DFT results

formula & space group & theory & result \\
\hline
trigonal KPtO$_{6}$I & P312 & GGA-PBEsol & unit cell volume 140.2 Å³; number of formula units Z 1 \\
rhombohedral Au$_{2}$Ni$_{3}$Sn$_{2}$ & R$\bar{3}$m & MACE-MPA-0 (machine-learned potential) & unit cell volume (hexagonal axes, Z = 3) 341.9 Å³; volume per atom 16.28 Å³ \\
triclinic (PCl$_{3}$)(BrCl) & P1 & HSE06+D3 & unit cell volume (Z = 1) 190.9 Å³ \\
cubic GaAl$_{3}$As$_{4}$ & P$\bar{4}$3m & PET-MAD-S 1.6 (machine-learned potential) & unit cell volume 183.2 Å³; number of atoms in the cell 8 \\